According to DFT (r2SCAN), the hafnium tantalum phosphide HfTa2P (Cmcm) has an elastic shear modulus of 108 GPa and a Young's modulus of 275 GPa.

At the DFT (r2SCAN) level, the cerium beryllium chromium sulfide Ce3BeCrS7 (P6_3) shows an electron band mass of 5.00 m_0.

According to r²SCAN+rVV10, KScSe4 (P4/nbm) has an average Bader charge of K of 0.81 e, an average Bader charge of Sc of 1.77 e and an average Bader charge of Se of -0.64 e.

At the hybrid DFT (HSE06) level, cubic double perovskite Pb2ScTaO6 shows a formation enthalpy of -2.39 eV per atom.